Simulation summary

According to r²SCAN, trigonal CdIrAsO₆ (space group P-31c) has a volume of the conventional unit cell of 211.0 Å³ and a number of formula units Z of 2.

At the r2SCAN+rVV10 level, orthorhombic BaPb₂S₃ (barium lead sulfide) (space group Immm) shows a unit cell volume of 339.7 Å³ and a number of atoms in the cell of 12.

According to PET-OMAD-S (machine-learned potential), HfSi2O6 (space group C2) has a volume of the conventional unit cell (18 atoms) of 279.6 Å³.

According to GGA-PBEsol, D019 WIr₃ has a cell volume (8 atoms) of 114.4 Å³.

At the LDA level, trigonal SrSi₂ (strontium silicide) (space group P-3m1) shows a unit cell volume of 66.76 Å³ and a number of formula units Z of 1.

According to r²SCAN, Ti2NiIr (space group I4/mmm) has a conventional cell volume (Z = 2) of 113.1 Å³ and a volume per atom of 14.14 Å³.

At the r²SCAN level, rhombohedral ZnHfO₃ (zinc hafnium oxide) (space group R-3c) shows a unit cell volume (hexagonal axes) of 354.0 Å³ and a number of formula units Z of 6.

According to GGA-PBEsol, TiTaGe4 (space group F222) has a unit cell volume of 376.5 Å³, a number of atoms in the cell of 24 and a volume per atom of 15.69 Å³.